Computed values

Within r²SCAN, a random alloy of Nb2Al0.75In0.25C [P63/mmc] is found to have a heat of mixing of 8.3 meV/atom, a mixing enthalpy interaction parameter of 0.178 eV per shared site, a density of 6.89 g/cc and a deviation from Vegard's law, (V − V_Vegard)/V_Vegard of 0.1 %.

A random alloy of Mg0.625Cu0.375WO4 [P2/c] was studied in r²SCAN, where its heat of mixing equals 8.0 meV/atom, its mixing enthalpy interaction parameter equals 0.204 eV per shared site, its density equals 7.27 g/cc and its deviation from Vegard's law, (V − V_Vegard)/V_Vegard equals -0.8 %.